formula; symmetry; system; functional; mean lattice thermal conductivity at 300 K by the Boltzmann equation in PBEsol [W/(m K)]; mean width of the phonons, as a share of their frequency, at 300 K by the Boltzmann equation in PBEsol [%]; share of the lattice thermal conductivity that is tunnelling between modes at 300 K by the Boltzmann equation in PBEsol [%]
Li2 P1 S4 Tm3; R3m; temperature: 300; Boltzmann equation in PBEsol; 5.93; 1.9; 2